First-principles data

Compound  Symmetry  Theory  Unscreened plasma frequency [eV]  rms electron group velocity at E_F [×10⁵ m/s]  ρλ [×10⁻¹⁶ Ω m²]  Minimum unscreened plasma frequency [eV]  Largest intraband plasma frequency [eV]  ρ_0λ along the best axis [×10⁻¹⁶ Ω m²]
Fe5NiRh2  I4/mmm  r²SCAN  4.79  4.02  13.2  4.73  4.90  12.6
InMnS4Zn  Imma  r²SCAN  1.60  3.60  71.6  1.38  1.87  56.3
AlSc2  P63/mmc  r²SCAN  2.82  2.65  17.8  2.64  3.13  14.6
Fe2Rh3Si  Cmmm  r²SCAN  4.22  4.34  14.9  3.53  4.88  11.5